Computed values

We ran r2SCAN+rVV10 on In2UO6 in Pbcn and found that its shear modulus μ is 51.5 GPa and its Young's modulus is 139 GPa.
When GaSn$_2$Bi in R3m is calculated with DFT-r2SCAN, the shear modulus μ is 23 GPa and the Young's modulus is 59 GPa.